Calculated properties

TASK run on wurtzite ZnSe (P63mc), +5.4% shear strain between [11-20] and [1-100] finished: computed bandgap energy = 2.8 eV; vs experimental value: unstrained ZnSe (wurtzite, P63mc): band gap = 2.8 eV (0 K, direct)